compound & space group & theory & result \\
\hline
titanium iron nitride (Ti4FeN2) & #63 & r²SCAN & energy above the convex hull 58 meV atom⁻¹; energy of cohesion 5.92 eV atom⁻¹; total density of states (TDOS) at EF 0.45 per eV per atom; band-structure Sommerfeld coefficient γ_band 7.35 mJ/(mol K²); theoretical density 5.60 g cm⁻³ \\
intermetallic ZrNi6In & #123 & r²SCAN & energy above the convex hull 45 meV atom⁻¹; energy of cohesion 4.74 eV atom⁻¹; total density of states (TDOS) at EF 0.58 per eV per atom; band-structure Sommerfeld coefficient γ_band 10.96 mJ/(mol K²); theoretical density 9.13 g cm⁻³ \\
PrB2O4Cl & #2 & r²SCAN & isochoric molar heat capacity at 50 K 25.6 J/(mol K); isochoric molar heat capacity at 100 K 62.4 J/(mol K); isochoric molar heat capacity at 200 K 103.2 J/(mol K); isochoric molar heat capacity at 298 K 127.2 J/(mol K); isochoric molar heat capacity at 600 K 166.4 J/(mol K); isochoric molar heat capacity at 1000 K 184.8 J/(mol K) \\
RuNi2Al3 & P4/mmm & PET-OMAD-S (machine-learned potential) & lowest optical-branch frequency at the BZ center (negative for an imaginary mode) 130.8 cm^-1; directionally averaged linear coefficient of thermal expansion (CTE) at 300 K 10.72 ppm/°C; α⊥c(300 K) 10.21 ppm/°C; αc at 300 K 11.73 ppm/°C; Grüneisen parameter at 300 K 1.827; constant-pressure heat capacity at 300 K 135.24 J/(mol K) \\